Calculated properties

When C4 Ge1 Si6 Sn1 (Cm) is calculated with optPBE-vdW, the unit cell volume (24 atoms) is 367.9 Å³.
When Li1 O48 Ti16 Tl1 Zn14 (R3) is calculated with HSEsol, the unit-cell volume (hexagonal axes, Z = 3) is 2407 Å³.